C22H24Te4 in P-1 by r²SCAN+rVV10 (remark: doubtful) -> hole effective mass m_h* harmonically averaged over directions 3.850 m_0
Ba4N2HI in R-3m by DFT (PBEsol) -> hole effective mass m_h* harmonically averaged over directions 1.148 m_0, Voigt–Reuss–Hill shear modulus 19.20 GPa, isotropic Young's modulus in the Voigt–Reuss–Hill (VRH) scheme 49.27 GPa, C11 66.93 GPa, C12 26.68 GPa
KSc2NbO6 in R3 by DFT (LDA) (remark: doubtful) -> hole effective mass m_h* harmonically averaged over directions 1.911 m_0
C22H8NiO6S12 in P21/c, at 1.5 GPa by rSCAN -> hole effective mass m_h* harmonically averaged over directions 1.453 m_0
LiTaO2 in P63/mmc by rMGGAC -> hole effective mass m_h* harmonically averaged over directions 0.685 m_0
Cs2LiAg3Cl4I2 in P1 by DFT (PBEsol) (remark: doubtful) -> hole effective mass m_h* harmonically averaged over directions 1.986 m_0
ZrS2Br2 in P-1, freestanding sheet, 2 layers by rev-vdW-DF2 -> hole effective mass m_h* harmonically averaged over directions 2.866 m_0
YOI in R-3m, +2.4% biaxial strain in the (0001) plane, other dimensions held by r²SCAN+D3(BJ) -> hole effective mass m_h* harmonically averaged over directions 0.827 m_0, energy difference ΔE with respect to the unstrained lattice 11.15 meV/atom, average in-plane normal stress (+ tensile, − compressive) 3.103 GPa